Ga4AsP3 (P-43m); PBE; unit-cell volume (8 atoms): 172.2 Å³
Zn3P2 (Pn-3m, cubic); PBEsol; volume of the conventional unit cell (10 atoms): 177.5 Å³
chalcopyrite ZnGeAs2; HSE06+D3; unit cell volume: 349.4 Å³; number of atoms in the cell: 16
TiTa2Mo (Fm-3m); PBEsol; cell volume V (Z = 4): 264.4 Å³
YBC (Cmcm); PBEsol; unit cell volume (Z = 4): 150.7 Å³
SnP2O7 (P63/m, hexagonal); r²SCAN+rVV10; cell volume V: 270.8 Å³; number of formula units Z: 2
Be3MgSeTe3 (R3m, rhombohedral); TM; conventional cell volume (hexagonal axes): 554.3 Å³; number of atoms in the cell: 24
Sr3CaO4 (Pm-3m, cubic); MACE-MPA-0 (machine-learned potential); unit-cell volume: 134.2 Å³; number of formula units Z: 1